stannite Cu2CdSiTe4 [I-42m] was studied in HSE06, where its calculated direct gap E$_g$^dir equals 1.28 eV.

Au2 Hg1 S1 Se3 Si1 [Cm] was studied in HSE06, where its calculated electronic band gap equals 1.54 eV.

Pt2MnGa [I4/mmm] was studied in r2SCAN, where its formation energy equals -0.70 eV/atom.

Within HSE06, As3 Ga1 In5 Sb3 [Pmm2] (+3.6% uniaxial strain along [100]) is found to have a calculated electronic band gap of 0.18 eV.

Ge1 Ni2 Rh2 Si1 [P4mm] was studied in r2SCAN, where its plasma frequency equals 3.81 eV, its RMS Fermi velocity equals 3.13 ×10⁵ m/s, its resistivity–mean free path product (ρλ) equals 11.2 ×10⁻¹⁶ Ω m², its lowest free-carrier plasma energy equals 3.65 eV, its ħω_p (max) equals 3.89 eV and its ρλ product along the best axis equals 11.1 ×10⁻¹⁶ Ω m².

The N$_{O}$ defect in Ba2 La1 Nb1 O6 [C2/m] (site 8j at 0.04 0.27 0.32, in the growth that favours it most) was studied in r²SCAN with HSE06 band edges (remark: further charges may be stable), where its E$_f$(q = +3, E$_F$ = E$_{VBM}$) equals -3.26 eV, its E$_f$(q = +2, E$_F$ = E$_{VBM}$) equals -1.70 eV, its E$_f$(q = 0, E$_F$ = E$_{VBM}$) equals 2.29 eV and its E$_f$(q = -1, E$_F$ = E$_{VBM}$) equals 4.11 eV.

CrNi2Rh5 [I4/mmm] was studied in r²SCAN + SOC, where its magnetization due to electron spin equals 0.11 T.

Ba1 Te3 [P-42$_1$m] was studied in PBEsol (remark: without LO-TO splitting), where its highest-frequency Γ mode without LO–TO splitting equals 148 1/cm.

Within r²SCAN + SOC, valence-band holes in As1 Ca1 Rb1 [P4/nmm] is found to have a thermoelectric power at 900 K and a carrier density of 1e+18 cm⁻³ of 863 uV/K, a thermoelectric power at 900 K and a carrier density of 1e+19 cm⁻³ of 665 uV/K, a thermoelectric power at 900 K and a carrier density of 1e+20 cm⁻³ of 467 uV/K and a thermoelectric power at 900 K and a carrier density of 1e+21 cm⁻³ of 270 uV/K.

Si$_{19}$Zr$_{6.2}$Mg$_{5.5}$P$_{3.8}$O$_{65.5}$ glass was studied in r²SCAN with HSE06's shift (remark: a learned potential made the glass), where its calculated Tauc bandgap E$_g$ equals 5.925 eV and its index of refraction at 633 nm equals 1.626.

Within PBEsol+D3, Ag2 Ca1 Mg2 [I4/mmm] (-1% biaxial strain in the (100) plane) is found to have a density of electronic states g(E) within roughly 0.2 eV on either side of the Fermi level of 0.493 states/eV per atom.

Within r²SCAN+D4, In2 S1 Se2 [Imm2] (remark: doubtful) is found to have a directionally averaged hole effective mass (harmonic mean) of 1.243 mₑ.